DFT results

AlAs4BGa2 (space group R3m) by SevenNet-0 (machine-learned potential) -> unit cell volume (hexagonal axes, Z = 3) 501.0 Å³
FeMn2 (space group C2/c) by r²SCAN -> unit-cell volume (Z = 4) 122.7 Å³
CuNa2O2 (space group Immm) by RPBE (remark: doubtful) -> unit cell volume 142.3 Å³, number of atoms in the cell 10, volume per atom 14.23 Å³
Mo5N8W3 (space group P3m1) by r²SCAN -> volume of the conventional unit cell 161.6 Å³, number of atoms in the cell 16
Ba2Ca6Zn3Ag (space group I4mm) by PET-OMAD-S (machine-learned potential) -> cell volume 761.7 Å³, number of formula units Z 2
K2NiC2 (space group P-3m1) by r2SCAN+rVV10 -> volume of the unit cell (Z = 1) 109.2 Å³
MgTe (space group F-43m) by r2SCAN-L -> unit-cell volume 266.0 Å³, number of formula units Z 4
MgRu2Y6 (space group Immm) by r²SCAN -> unit cell volume 955.8 Å³, number of formula units Z 4
SrRhCoP2 (space group I-4m2) by HSE06 -> unit cell volume (10 atoms) 170.9 Å³
C16H28N2NiO10S4 (space group P-1) by r2SCAN+rVV10 -> conventional cell volume 566.1 Å³, number of atoms in the cell 61, volume per atom 9.280 Å³
AsIn6N2P2Sb (space group P1) by HSE12s -> unit cell volume 278.5 Å³, number of atoms in the cell 12
Cu3Ge4O12Sr (space group Im-3) by r2SCAN+U -> unit cell volume 383.2 Å³, number of formula units Z 2, volume per atom 9.580 Å³
C2Cr4GaOs (space group P-6m2) by r²SCAN -> cell volume V 88.16 Å³, number of formula units Z 1, volume per atom 11.02 Å³
AgNaSiTe4Zn (space group I-4) by HISS -> unit cell volume 500.4 Å³, number of atoms in the cell 16, volume per atom 31.28 Å³
AsHfSe (space group Immm) by r2SCAN+rVV10 -> cell volume 238.9 Å³, number of formula units Z 4
Co5H (space group C2221) by r²SCAN -> unit cell volume 220.1 Å³, number of atoms in the cell 24
BiTeI (space group P63mc) by PET-MAD-S 1.6+D3(BJ) (machine-learned potential) -> volume of the conventional unit cell 226.8 Å³, number of formula units Z 2
Ca10O(AsO4)6 (space group P-6) by r²SCAN -> cell volume V 582.2 Å³, number of formula units Z 1
Pd2Ti3 (space group I4/mmm) by r²SCAN -> cell volume 160.5 Å³, number of atoms in the cell 10, volume per atom 16.05 Å³
Pb3S7Ti2 (space group I4/mmm) by PET-OMat-S (machine-learned potential) -> unit-cell volume 549.1 Å³, number of atoms in the cell 24
BrHNa2O (space group P21/m) by GGA-PBEsol -> unit cell volume 165.0 Å³, number of formula units Z 2, volume per atom 16.50 Å³
Lu12Ni2Pb3 (space group I4/mmm) by r²SCAN -> conventional cell volume 876.5 Å³, number of atoms in the cell 34
AsO5ScSr (space group C2/c) by r²SCAN -> conventional cell volume 439.7 Å³, number of formula units Z 4, volume per atom 13.74 Å³
Cu2RbSi (space group R-3m) by GGA-PBEsol -> unit-cell volume (hexagonal axes) 268.9 Å³, number of formula units Z 3, volume per atom 22.41 Å³
LiNiO2 (space group C2/m) by r2SCAN+U -> conventional cell volume (Z = 2) 66.96 Å³, volume per atom 8.370 Å³
wurtzite AsB by GGA-PBEsol -> unit cell volume 54.45 Å³, number of formula units Z 2, volume per atom 13.61 Å³
N3Sc2Y (space group Pmmn) by LDA -> unit cell volume 142.9 Å³, number of formula units Z 2
Cr2HgSe4 (space group Fd-3m) by r2SCAN0 -> conventional cell volume 1258 Å³, number of atoms in the cell 56, volume per atom 22.47 Å³
CdCl3K (space group Pm-3m) by SevenNet-l3i5 (machine-learned potential) -> unit cell volume 145.6 Å³, number of atoms in the cell 5
Br8MgTl6 (space group Fm-3m) by r2SCAN+rVV10 -> unit cell volume 2225 Å³, number of atoms in the cell 60
DyPdCu4 (space group F-43m) by r²SCAN -> unit cell volume (24 atoms) 342.2 Å³, volume per atom 14.26 Å³
Pb5SnSe6 (space group P2/m) by HSE06 -> cell volume V (12 atoms) 348.0 Å³